{"formula": "tetragonal LiBaBr₃", "sg": "I4/mcm, #140", "xc": "r2SCAN+rVV10", "unit cell volume [Å³]": 554.0, "number of formula units Z": 4}
{"formula": "Nb2RuAl3", "sg": "P63/mmc", "xc": "LDA", "unit cell volume [Å³]": 180.4, "number of atoms in the cell": 12}
{"formula": "orthorhombic SiCO₄", "sg": "C222₁, #20", "xc": "PBEsol", "unit cell volume (24 atoms) [Å³]": 244.7}
{"formula": "Cr6PdPtN2", "sg": "Fm-3m", "xc": "SevenNet-l3i5 (machine-learned potential)", "unit cell volume [Å³]": 455.5, "number of atoms in the cell": 40}
{"formula": "orthorhombic RbSr₂CoO₄", "sg": "Cmcm, #63", "xc": "r2SCAN+U", "unit cell volume (Z = 4) [Å³]": 558.4}
{"formula": "tetragonal Ag₄Ni₅", "sg": "I4/mmm, #139", "xc": "PBEsol", "unit cell volume (Z = 2) [Å³]": 237.2}
{"formula": "Sc6In2N", "sg": "Fm-3m", "xc": "r2SCAN", "unit cell volume [Å³]": 730.4, "number of formula units Z": 4}
{"formula": "orthorhombic HfNb₂Mn", "sg": "Immm, #71", "xc": "PBEsol", "unit cell volume (8 atoms) [Å³]": 131.4, "volume per atom [Å³]": 16.42}
{"formula": "B2 TiAl", "sg": "Pm-3m", "xc": "r2SCAN", "unit cell volume (2 atoms) [Å³]": 31.89}
{"formula": "LaCu3Cr4O12", "sg": "Im-3", "xc": "r2SCANh", "unit cell volume [Å³]": 388.4, "number of formula units Z": 2}
{"formula": "trigonal Bi₃YLu₂O₉", "sg": "P31m, #157", "xc": "SevenNet-0 (machine-learned potential)", "unit cell volume (15 atoms) [Å³]": 216.3, "volume per atom [Å³]": 14.42}
{"formula": "tetragonal K₂O", "sg": "P4₂/mnm, #136", "xc": "r2SCAN", "unit cell volume (Z = 2) [Å³]": 154.3, "volume per atom [Å³]": 25.72}
{"formula": "monoclinic BiSbGa₂O₆", "sg": "Cm, #8", "xc": "MACE-MPA-0 (machine-learned potential)", "unit cell volume [Å³]": 275.3, "number of atoms in the cell": 20}
{"formula": "monoclinic KHg₂F₅", "sg": "P2₁/c, #14", "xc": "r2SCAN", "unit cell volume [Å³]": 466.9, "number of atoms in the cell": 32}
{"formula": "tetragonal TaNi₂Al₂Ge", "sg": "I4/mmm, #139", "xc": "HSE06", "unit cell volume [Å³]": 319.4, "number of formula units Z": 4, "volume per atom [Å³]": 13.31}
{"formula": "Pt2Ag3", "sg": "P42/m", "xc": "r2SCAN", "unit cell volume (10 atoms) [Å³]": 163.6}
{"formula": "orthorhombic Rb₂Ir₂PtGe₃", "sg": "Pmmn, #59", "xc": "r2SCAN", "unit cell volume [Å³]": 421.3, "number of atoms in the cell": 16}
{"formula": "tetragonal Sn₃Si₅", "sg": "I-42m, #121", "xc": "r2SCAN", "unit cell volume [Å³]": 403.5, "number of atoms in the cell": 16, "volume per atom [Å³]": 25.22}
{"formula": "tetragonal Ta₅Sn₃", "sg": "I4/mcm, #140", "xc": "PBEsol", "unit cell volume (Z = 4) [Å³]": 600.4}
{"formula": "hexagonal Ga₂SeS", "sg": "P-6m2, #187", "xc": "SevenNet-0+D3(BJ) (machine-learned potential)", "unit cell volume [Å³]": 185.2, "number of atoms in the cell": 8}
{"formula": "rhombohedral LiAgCl₂", "sg": "R3m, #160", "xc": "PBEsol", "unit cell volume (hexagonal axes) [Å³]": 272.5, "number of formula units Z": 3}
{"formula": "rhombohedral CuAlTe₂", "sg": "R-3m, #166", "xc": "SevenNet-l3i5 (machine-learned potential)", "unit cell volume (hexagonal axes) [Å³]": 269.1, "number of atoms in the cell": 12, "volume per atom [Å³]": 22.42}
{"formula": "orthorhombic SnGeO₄", "sg": "Pnc2, #30", "xc": "AM05", "unit cell volume [Å³]": 129.7, "number of formula units Z": 2, "volume per atom [Å³]": 10.81}
{"formula": "Tb4CuAl12", "sg": "Im-3m", "xc": "r2SCAN", "unit cell volume (Z = 2) [Å³]": 635.8}